DFT results

formula & space group & method & mean interatomic distance between silicon and its 4 nearest neighbouring atoms [Å] & mean interatomic distance between germanium and its 4 nearest neighbouring atoms [Å] \\
\hline
Mg₂Cu₄SiGeS₆Se₂ & Cm, no. 8 & HSE & 2.178 & 2.263 \\